DFT results

Formula	Method	Remark	Density [g/cm³]
glassy Al2MgO4	r2SCAN+rVV10	a learned potential made the glass	3.02